Hf₃SiO₈ (space group #12)
functional: PBEsol
volume of the unit cell: 270.9 Å³
number of atoms in the cell: 24